{"compound": "WSeO6", "space_group": "P4cc", "method": "DFT (PBEsol)", "conventional cell volume (Z = 2) [Å³]": 200.4}
{"compound": "Zn₂SSe", "space_group": "Pmn2₁, No. 31", "method": "PET-OMat-S (machine-learned potential)", "conventional cell volume [Å³]": 350.0, "number of formula units Z": 4, "volume per atom [Å³]": 21.87}
{"compound": "CrP₂", "space_group": "P6₃/mmc, No. 194", "method": "r2SCAN0", "conventional cell volume [Å³]": 82.90, "number of formula units Z": 2}
{"compound": "SrAl₄", "space_group": "I4/mmm, No. 139", "method": "SevenNet-l3i5 (machine-learned potential)", "conventional cell volume (Z = 2) [Å³]": 218.0}
{"compound": "TaIr₂Pd", "space_group": "P4/mmm, No. 123", "method": "r2SCAN meta-GGA", "conventional cell volume [Å³]": 59.72, "number of atoms in the cell": 4}
{"compound": "Mo₄Se₇Te", "space_group": "Pm, No. 6", "method": "GFN1-xTB (tight binding)", "remark": "doubtful: it relaxed to a cell whose proportions differ from the given one's by over 8%", "conventional cell volume (12 atoms) [Å³]": 242.1, "volume per atom [Å³]": 20.17}
{"compound": "geikielite (MgTiO3)", "space_group": "R-3", "method": "HSE06 hybrid DFT", "conventional cell volume (hexagonal axes, 30 atoms) [Å³]": 305.4, "volume per atom [Å³]": 10.18}
{"compound": "Sc₃N₂", "space_group": "R3̄m, No. 166", "method": "HSE06 hybrid DFT", "conventional cell volume (hexagonal axes, 15 atoms) [Å³]": 212.5}
{"compound": "NaAlGeO₄", "space_group": "Pnma, No. 62", "method": "r2SCAN meta-GGA", "conventional cell volume (Z = 4) [Å³]": 262.9}
{"compound": "Pr₂Ni₇P₄", "space_group": "Pmn2₁, No. 31", "method": "r2SCAN meta-GGA", "conventional cell volume (Z = 2) [Å³]": 367.4}
{"compound": "Fe2Ir5Ni2Si", "space_group": "P4/mmm", "method": "OFR2", "conventional cell volume [Å³]": 124.1, "number of atoms in the cell": 10}
{"compound": "MgBe₃Te₄", "space_group": "C2, No. 5", "method": "r2SCAN+rVV10", "conventional cell volume (Z = 4) [Å³]": 798.4}
{"compound": "15R-ZnS", "space_group": "R3m", "method": "DFT (PBEsol)", "conventional cell volume (hexagonal axes) [Å³]": 577.4, "number of formula units Z": 15, "volume per atom [Å³]": 19.25}
{"compound": "HfTaNbN3", "space_group": "P3m1", "method": "PET-OMat-S (machine-learned potential)", "conventional cell volume (6 atoms) [Å³]": 67.10, "volume per atom [Å³]": 11.18}
{"compound": "W₂Nb₂CN₃", "space_group": "Amm2, No. 38", "method": "r2SCAN meta-GGA", "conventional cell volume [Å³]": 168.9, "number of formula units Z": 2, "volume per atom [Å³]": 10.56}
{"compound": "Fe2Pd9Cu", "space_group": "P4/mmm", "method": "r2SCAN meta-GGA", "conventional cell volume (Z = 1) [Å³]": 172.2}
{"compound": "Ca₂LuPt₇P₃", "space_group": "I4̄m2, No. 119", "method": "DFT (PBEsol)", "conventional cell volume [Å³]": 442.7, "number of atoms in the cell": 26}
{"compound": "GaTaO₃", "space_group": "C2/m, No. 12", "method": "HSEsol", "conventional cell volume [Å³]": 666.4, "number of formula units Z": 8}
{"compound": "L12 Pt₃Cd", "method": "DFT-LDA", "conventional cell volume [Å³]": 61.50, "number of formula units Z": 1}
{"compound": "Ga₂ZrO₃", "space_group": "P3̄, No. 147", "method": "r2SCAN meta-GGA", "conventional cell volume [Å³]": 200.2, "number of formula units Z": 2}
{"compound": "La₃Y₂Au₃", "space_group": "Immm, No. 71", "method": "DFT (PBEsol)", "conventional cell volume [Å³]": 431.5, "number of atoms in the cell": 16}
{"compound": "Cs₄GeSi₃", "space_group": "Cc, No. 9", "method": "r2SCAN meta-GGA", "conventional cell volume [Å³]": 1282, "number of formula units Z": 4}
{"compound": "LiInO₂", "space_group": "P6₃/mmc, No. 194", "method": "DFT (PBEsol)", "conventional cell volume (8 atoms) [Å³]": 108.0}
{"compound": "Pt3Zn3AlSn", "space_group": "Amm2", "method": "MACE-MPA-0 (machine-learned potential)", "conventional cell volume (Z = 2) [Å³]": 252.8}